Calculated properties

Compound & Space group & System & Functional & Remark & Result \\
\hline
Cs2CdCl2F2 & I4/mmm & - & r²SCAN+rVV10 & - & ab-plane hole mass 2.6 mₑ; mh* along c 50 mₑ \\
V2MnIr intermetallic & F-43m & - & r²SCAN + spin-orbit coupling & - & orbital moment per Mn atom (M ∥ a) 0.034 Bohr magnetons; orbital moment per Ir atom (M ∥ a) 0.002 Bohr magnetons \\
LaPdZn2Al intermetallic & Imm2 & - & r2SCAN & - & optical absorption per unit volume of a small spherical particle in water between 400 and 700 nm 25 μm²/μm³; optical absorption per unit volume of a small spherical particle in water between 700 and 1350 nm 4.4 μm²/μm³ \\
indium gallium aluminum phosphide (InGa2AlP4) & P-4m2 & -0.5% biaxial strain in the (001) plane & HSE06 & - & calculated band gap 2.19 eV \\
film of SrHfO3(001) on LaYO3(100) & - & - & r²SCAN+rVV10 & - & ideal work of separation 2.82 J/m²; minimum interfacial distance 2.08 angstrom; interface dipole potential step ΔV 0.358 eV \\
CaB3O5(OH) & Pna21 & - & r2SCAN & - & C11 197 GPa; C12 80.1 GPa; C13 61.4 GPa; C22 155 GPa; C23 62.4 GPa; C33 192 GPa \\
BaAsSe2 & C2 & p-type transport & HSE06 + spin-orbit coupling & - & 600 K Seebeck coefficient when doped to 1e+18 carriers per cubic centimeter 717 uV/K; 600 K Seebeck coefficient when doped to 1e+19 carriers per cubic centimeter 519 uV/K; 600 K Seebeck coefficient when doped to 1e+20 carriers per cubic centimeter 325 uV/K; 600 K Seebeck coefficient when doped to 1e+21 carriers per cubic centimeter 140 uV/K \\
BeGeP2 & I-42d & P on Ge's site, in the growth that favours it most & r²SCAN with HSE06 band edges & further charges may be stable & ΔEf(q = +1) with the Fermi energy at the VBM -0.22 eV; ΔEf(q = 0) with the Fermi energy at the VBM 1.25 eV \\
RbPt2Se3 & R-3m & on the lattice of CsPt2Se3 & HSE06 & - & calculated band gap 1.83 eV \\
gold nickel oxide (AuNiO2) & R-3m & - & r2SCAN & - & total magnetic moment per atom 0.25 Bohr magnetons per atom \\
NaGaTeS & I2_12_12_1 & - & r²SCAN+rVV10 & - & mh* along c 0.36 mₑ; hole eff. mass (a direction) 0.85 mₑ; mh* (∥ b) 1.1 mₑ \\
La4In & I4/m & - & r2SCAN & - & bandwidth of hyperbolic dispersion 0.00 eV; ⟨ε2^inter⟩ (800–2500 nm) 57 \\